Computed values

When Mg2Hg5Te7 (R3m) is calculated with DFT (PBEsol), the softest optical mode frequency at q = 0 (negative if unstable) is 13.18 cm⁻¹, the mean phonon thermal conductivity κ_ph at a temperature of 300 K is 1.439 W/m-K, the lattice thermal conductivity κ_⊥ (normal to c) at room temperature is 1.597 W/m-K, the κ_L along the c axis at room temperature is 1.122 W/m-K and the orientation-averaged phonon thermal conductivity at room temperature for isotopically pure material is 1.448 W/m-K.

When Au2SnSb (R-3m) ((11-20) biaxial strain, ε = -0.75%) is calculated with hybrid DFT (HSE06), the softest optical mode frequency at q = 0 (negative if unstable) is 78.34 cm⁻¹.

When Au3Cu (Pm-3m) (+2.4% shear strain between [110] and [001]) is calculated with hybrid DFT (HSE06), the softest optical mode frequency at q = 0 (negative if unstable) is 81.69 cm⁻¹.

We ran DFT (r2SCAN) on Ag2CdHfSe2Te2 (Fmm2) and found that its softest optical mode frequency at q = 0 (negative if unstable) is 26.93 cm⁻¹.

When Ruddlesden-Popper Ba2ZrO4 (under 9 GPa pressure) is calculated with DFT (PBEsol), the softest optical mode frequency at q = 0 (negative if unstable) is 97.23 cm⁻¹, the average electronic part of the relative permittivity is 4.632, the long-wavelength refractive index n_∞ averaged over polarisation directions is 2.152 and the birefringence Δn (n_e − n_o) is 0.048.

We ran DFT (PBEsol) on PbSnS2 (R-3m) (+1% biaxial strain in the (0001) plane) and found that its softest optical mode frequency at q = 0 (negative if unstable) is 26.14 cm⁻¹.

When ZrGaAl2 (I4/mmm) (under 15 GPa pressure) is calculated with DFT (r2SCAN), the softest optical mode frequency at q = 0 (negative if unstable) is 92.22 cm⁻¹.

When diuranium trinitride (U2N3) (P-3m1) is calculated with DFT (r2SCAN) (remark: doubtful), the softest optical mode frequency at q = 0 (negative if unstable) is 99.23 cm⁻¹.

We ran hybrid DFT (HSE06) on Mg4AlSn (P4/mmm) and found that its softest optical mode frequency at q = 0 (negative if unstable) is 101.0 cm⁻¹.

When Sc3PdNi2 (P4/mmm) is calculated with MACE-MPA-0 (machine-learned potential), the softest optical mode frequency at q = 0 (negative if unstable) is 78.82 cm⁻¹.

We ran PET-OMat-S (machine-learned potential) on ZnNi2Cu3 (P6/mmm) and found that its softest optical mode frequency at q = 0 (negative if unstable) is -92.84 cm⁻¹.

When hexagonal diamond elemental silicon (uniaxial strain ε = -0.5% along [0001]) is calculated with HSE12, the softest optical mode frequency at q = 0 (negative if unstable) is 109.9 cm⁻¹.

When Ti2Cr (Cmcm) (under 4 GPa pressure) is calculated with hybrid DFT (HSE06), the softest optical mode frequency at q = 0 (negative if unstable) is 105.3 cm⁻¹.

When Cu7Ge (Fm-3m) is calculated with GFN1-xTB (tight binding), the softest optical mode frequency at q = 0 (negative if unstable) is 56.73 cm⁻¹.

When Nb3Ir5 (Amm2) is calculated with DFT (r2SCAN), the softest optical mode frequency at q = 0 (negative if unstable) is 99.77 cm⁻¹.

We ran DFT (PBEsol) on FeNi5 (P4/mmm) and found that its softest optical mode frequency at q = 0 (negative if unstable) is 115.5 cm⁻¹.

We ran DFT (PBEsol) on Li3VO4 (I-42m) and found that its softest optical mode frequency at q = 0 (negative if unstable) is 234.8 cm⁻¹, its average electronic part of the relative permittivity is 3.254, its long-wavelength refractive index n_∞ averaged over polarisation directions is 1.804 and its birefringence Δn (n_e − n_o) is -0.003.

When Cu3SbS2Te2 (Cmm2) (constrained to the Cu3VS2Te2 lattice) is calculated with PET-OMat-S (machine-learned potential), the softest optical mode frequency at q = 0 (negative if unstable) is -25.47 cm⁻¹.

When RbKAuAs (Ama2) (under 6 GPa pressure) is calculated with DFT (r2SCAN), the softest optical mode frequency at q = 0 (negative if unstable) is 51.29 cm⁻¹.

When LaCo2Ga2B (P4/mmm) is calculated with PET-OMat-S (machine-learned potential), the softest optical mode frequency at q = 0 (negative if unstable) is 113.2 cm⁻¹.

When Li2MgZrSe4 (P2/m) is calculated with DFT (r2SCAN), the softest optical mode frequency at q = 0 (negative if unstable) is 62.60 cm⁻¹.

We ran DFT (PBEsol) on ZrAuCd4 (P6/mmm) (constrained to the ZrAuZn4 lattice) and found that its softest optical mode frequency at q = 0 (negative if unstable) is -71.12 cm⁻¹.

When Ga2AsSb (Cm) (uniaxial strain ε = +3% along [100]) is calculated with DFT (r2SCAN), the softest optical mode frequency at q = 0 (negative if unstable) is 52.74 cm⁻¹.

We ran DFT (PBEsol) on RbAu3Si (R3m) ((11-20) biaxial strain, ε = +0.5%) and found that its softest optical mode frequency at q = 0 (negative if unstable) is 38.14 cm⁻¹.